compound  symmetry  system  theory  remark  enthalpy of formation [eV atom⁻¹]  measured
Sc6GeTe4S  C2/m  -  r2SCAN+SOC  doubtful: it includes the strain energy of another functional's geometry  -1.40  -
La4AsTe3  No. 65  -  vdW-DF-C09  doubtful: it includes the strain energy of another functional's geometry  -1.62  -
YAuSnSeS2  Cmcm  -  r2SCAN+rVV10  -  -1.10  -
CdSnSeTe  No. 38  -  rVV10  -  -0.24  -
CaFe2O4  No. 59  -  r2SCAN+U  -  -2.15  CaFe2O4 (Pnma): formation enthalpy = -363.37 kcal/mol, or -2.251 eV/atom (298 K)
Y8SiBi5  I-4  -  r2SCAN+rVV10  -  -0.94  -
YCu4In8  I4/mmm  -  DFT (r2SCAN)  -  -0.09  -
MgZnO2  P3m1  -  DFT (r2SCAN)  -  -2.25  -
Ni0.5Zn0.5WO4  No. 13  random substitutional alloy  r2SCAN+U  -  -2.01  -
Cs2YThS4  No. 10  -  r2SCAN+rVV10  -  -2.05  -
C6H4Cl8N2P4  No. 14  -  r2SCAN+rVV10  -  -0.39  -
NbCuZn  No. 11  -  DFT (r2SCAN)  -  -0.02  -
NaCa5MgNi3O12  No. 5  -  DFT (r2SCAN)  -  -2.27  -
Mg4Pd3Cd  R-3m  -  LAK  doubtful: it includes the strain energy of another functional's geometry  -0.48  -
Rb5AgC2O6F2  No. 6  -  DFT-PBEsol  -  -1.77  -
Ta6GaPt  No. 200  -  DFT (r2SCAN)  -  -0.29  -